Crystal, Space group, Case, expt., Functional, Remark, Result
LaYAg₂Sn₂ (101̄0) surface, P3m1, Ag (out of AgSn) termination above AgSn, -, r2SCAN, -, work function φ 3.98 eV
Ba₂N₂Br, C2/c, under uniaxial strain of -1.6% in the [100] direction, -, r2SCAN, without LO-TO splitting, maximum zone-center phonon frequency (no LO-TO splitting) 1290 cm⁻¹
Hf₂ZrSSe₃Te₂, Cm, -, -, r2SCAN+D3(BJ), -, formation energy -1.43 eV atom⁻¹
Ga₄SiO₈, C2/m, "Mn incorporated on the Ga sublattice (Mn_{Ga}), Wyckoff position 4i (0.46, 0, 0.28)", -, r2SCAN with HSE06 band edges, further charges may be stable, 300 K emission peak width (FWHM) for capture of a CBM electron by the +1 charge state 0.80 eV
Sc₅Au₄Sn, P4/mmm, -, -, r2SCAN, -, spectral width of the hyperbolic regime 0.00 eV; ⟨ε_2^inter⟩ (800–2500 nm) 29
ordered Sb₂Te₂Se₀.₅S₀.₅, P2/m, -, -, r2SCAN+rVV10, without LO-TO splitting, maximum zone-center phonon frequency (no LO-TO splitting) 187 cm⁻¹
Fm-3m Mg2Si(111) on Fm-3m BaO(100), -, -, -, r2SCAN+rVV10 with HSE06 band edges, -, valence band offset (Mg₂Si relative to BaO) 2.89 eV; conduction band offset (Mg₂Si relative to BaO) 0.203 eV
AgAl₅Te₈, F4̄3m, -, -, r2SCAN+rVV10, -, electron band mass 0.11 m_0
ordered Hg₀.₂₅Mg₀.₇₅S, R3m, -, -, PBEsol, -, lowest zone-center optical phonon frequency (negative if imaginary) 29.16 cm⁻¹
In₂USe₃, C2/m, -, -, r2SCAN+rVV10, -, J_s 0.14 T; spin polarization ratio at the Fermi level 66 %
ZnTl₂Se₄, I4̄2m, -, -, LDA, -, "elastic tensor component C44 25.41 GPa; Hill-averaged Poisson ratio 0.294; speed of sound (longitudinal, polycrystalline) 2.886 km s⁻¹; transverse wave speed c_T in a polycrystalline solid 1.560 km s⁻¹; Debye temperature Θ_D from the average sound velocity 173.1 K"
YScBr3, C2/m, -, -, HSE06, -, calculated bandgap energy 1.06 eV
SrY₄S₅, C2/m, -, -, r2SCAN, -, (ρλ)_max (worst transport axis) 28.3 ×10⁻¹⁶ Ω m²
ThAgPO, P4/nmm, at 300 K, -, r2SCAN, "These force constants put the top of the spectrum at 499 cm⁻¹, where frozen waves give 563, so the fit is doubtful", κ_lat (a axis) 7.8 W/(m·K); phonon thermal conductivity along b 7.8 W/(m·K); c-axis lattice thermal conductivity 2.0 W/(m·K)
V₁₂Ni, R3̄m, -, -, r2SCAN, -, nearest-neighbour V–V distance 2.28 Å; d_NN(V–Ni) 2.46 Å
TmNi₂P₂, I4/mmm, -, -, r2SCAN, -, average Bader charge of Tm 1.69 e; average Bader charge of Ni -0.06 e; average Bader charge of P -0.79 e
LaF₃, P6₃/mmc, -, "LaF3 (P-3c1): cohesive energy = 6.13 eV per atom (heats of formation); LaF3 (hexagonal, P-3c1): density = 5.94 g/cm³", r2SCAN, -, E_above_hull 19 meV/atom; cohesive energy (E_coh) 6.13 eV atom⁻¹; mass density 5.92 g/cc
hexagonal ZrP (101̄0) surface, -, P (out of Zr₂P) termination above 2 Zr (out of Zr₂P) and 2 P, -, r2SCAN, -, work function φ 4.05 eV
ThFeAsN, P4/nmm, -, -, r2SCAN, -, shear modulus G 49.7 GPa; tensile modulus 126 GPa; Poisson's ratio ν 0.27; mass density 8.63 g/cc; bulk modulus (K) 85.2 GPa; universal anisotropy index A^U 0.93
LiYb₂OsO₆, P2₁/c, -, -, r2SCAN, -, electron band mass 14.00 m_0
Eu₃BiO₇, P1̄, -, -, r2SCAN, -, Bi 6p orbital occupancy per atom 1.1; occupied Bi 6p band center relative to the valence band maximum -4.82 eV; O 2p orbital occupancy per atom 4.8; occupied O 2p band center relative to the valence band maximum -2.65 eV
BaSrCu₂S₃, C2/c, -, -, r2SCAN, -, formation energy -1.49 eV atom⁻¹
Gd₂O₃, -, "(0001)-oriented film, about 12 Å thick, with selenium in place of the outermost oxygen", -, LAK, -, ionization potential (IP) 6.68 eV
Ba₅Hg, C2/m, -, -, r2SCAN, -, average Bader volume per Ba atom 55.5 Å³; average Bader volume per Hg atom 56.7 Å³